DFT results

tetragonal TaRhCo2 (P4/mmm, tetragonal)
functional: PBEsol
(ρλ)_avg over directions: 9.757 10⁻¹⁶ Ω m²
basal-plane ρλ: 10.01 10⁻¹⁶ Ω m²
ρ × λ parallel to the c axis: 9.296 10⁻¹⁶ Ω m²
Poisson's ratio from the Hill-averaged bulk and shear moduli: 0.266
longitudinal wave velocity of the polycrystalline aggregate: 6.028 km/s
S-wave velocity of the polycrystalline material: 3.404 km/s

beta-brass (CuZn) (Pm-3m, cubic), +2% biaxial (111) strain at constant perpendicular cell length
functional: SevenNet-0 (machine-learned potential)
lowest zone-center optical phonon frequency (negative if imaginary): 158.8 cm⁻¹

rhombohedral CsNaF2 (R-3m, rhombohedral), +1.5% biaxial (0001) strain at constant perpendicular cell length
functional: PBE
electron band mass: 0.45 mₑ

tetragonal Mg3ZnO4 (P4/mmm, tetragonal), -1.6% isotropic strain within the (001) plane
functional: r2SCAN
average volume per atom: 9.2 Å³/atom

orthorhombic rhenium(IV) fluoride (Fdd2, orthorhombic)
functional: r²SCAN+rVV10
ρ: 6.70 g/cm3
formation energy with respect to competing phases: -10 meV atom⁻¹
E_coh: 4.52 eV atom⁻¹
experiment: ReF4 (tetragonal): density = 7.49 g/cm³ (298 K)

tetragonal CsCuICl2 (I4/mcm, tetragonal)
functional: r²SCAN+rVV10
ρ: 4.32 g/cm3
formation energy with respect to competing phases: 26 meV atom⁻¹
E_coh: 3.04 eV atom⁻¹
electronic density of states at the Fermi level N(E_F): 0.14 per eV per atom

hexagonal YHSe (P-62m, hexagonal)
functional: PBE
theoretical minimum vertical gap between the valence and conduction bands: 1.18 eV

ZrIrSi (Pnma)
functional: r2SCAN
ΔH_f: -1.20 eV atom⁻¹